First-principles data

With r²SCAN, we obtain for Mn12N5 in P-31m a dNN(Mn–N) of 1.99 Å.